formula & symmetry & method & result \\
\hline
rhombohedral BaCoC$_2$O$_6$ & R$\bar{3}$m, rhombohedral & r²SCAN & unit cell volume (hexagonal axes, Z = 3) 365.0 Å³ \\
Ba3Tb2O6 & P42/mnm & r²SCAN & unit cell volume (Z = 4) 832.5 Å³; volume per atom 18.92 Å³ \\
rhombohedral Ge$_5$Si$_8$C & R3m, rhombohedral & r²SCAN & unit-cell volume (hexagonal axes) 824.7 Å³; number of formula units Z 3; volume per atom 19.64 Å³ \\
monoclinic BaPbAl$_4$O$_8$ & Pm, monoclinic & PBEsol & volume of the unit cell 203.2 Å³; number of atoms in the cell 14 \\